[r2SCAN-L] Ge2TaTi2Zr [P4mm, No. 99]: cell volume = 102.8 Å³, number of formula units Z = 1
[PET-OMAD-S (machine-learned potential)] SeV [P-6m2, No. 187]: cell volume = 29.66 Å³, number of atoms in the cell = 2
[r²SCAN] Ag3Au7Sn2 [P2/m, No. 10]: cell volume (12 atoms) = 237.7 Å³
[r2SCAN+D3(BJ)] Cd2HgSe2Te [P3m1]: cell volume = 183.0 Å³, number of formula units Z = 1
[GGA-PBE] O9Sr3Ti2Zr [P4/mmm, No. 123]: cell volume (Z = 1) = 195.6 Å³, volume per atom = 13.04 Å³
[GGA-PBEsol] Ga5In2N2Sb5 [Cm, No. 8]: cell volume (28 atoms) = 606.4 Å³
[HSE06+D3(BJ)] Ir3P3I5Cl [P31m]: cell volume (Z = 1) = 284.2 Å³
[GGA-PBEsol] AuBr6Cs2In [Fm-3m, No. 225]: cell volume (Z = 4) = 1299 Å³
[r2SCAN+rVV10] Ca2NiO3Br [P4/nmm]: cell volume (Z = 2) = 205.2 Å³
[rigid-ion Morse (force field)] MgO2Zn [Pmc21, No. 26]: cell volume (8 atoms) = 94.80 Å³
[r²SCAN] C3In3Sc [P63/mmc, No. 194]: cell volume = 216.5 Å³, number of atoms in the cell = 14, volume per atom = 15.46 Å³
[r²SCAN] Ca3P2 [C2/m, No. 12]: cell volume = 816.3 Å³, number of formula units Z = 6
[SevenNet-0 (machine-learned potential)] AlCuO6Ti2 [P4/mmm, No. 123]: cell volume = 110.9 Å³, number of formula units Z = 1, volume per atom = 11.09 Å³
[GGA-PBE] FO4Tl [F-43m, No. 216]: cell volume (24 atoms) = 403.9 Å³
[r²SCAN] HfTi3N4 [C2/m]: cell volume = 161.3 Å³, number of formula units Z = 2
[r²SCAN] Y6CoBiSb [P-6]: cell volume (Z = 1) = 246.4 Å³, volume per atom = 27.38 Å³
[r²SCAN] CuMgS2 [P3m1, No. 156]: cell volume (4 atoms) = 79.89 Å³
[r²SCAN] CPSb2Ti4 [P-3m1, No. 164]: cell volume = 131.1 Å³, number of atoms in the cell = 8
[MACE-MPA-0 (machine-learned potential)] TiSi [Cmmm]: cell volume (4 atoms) = 57.74 Å³, volume per atom = 14.43 Å³
[r²SCAN] Bi5Hf4Sb3 [Fmm2, No. 42]: cell volume (48 atoms) = 1245 Å³
[GGA-PBEsol] CoMnNi6 [P4/mmm, No. 123]: cell volume (Z = 1) = 85.07 Å³, volume per atom = 10.63 Å³
[revPBE] Pt2Si3 [P63/mmc, No. 194]: cell volume (10 atoms) = 164.0 Å³
[PET-OMat-S (machine-learned potential)] AlLaMgMn2 [I-4m2, No. 119] (remark: doubtful: it relaxed to a cell whose proportions differ from the given one's by over 8%): cell volume = 209.2 Å³, number of formula units Z = 2
[EAM (force field)] MgNi7 [Fm-3m, No. 225]: cell volume (32 atoms) = 404.8 Å³, volume per atom = 12.65 Å³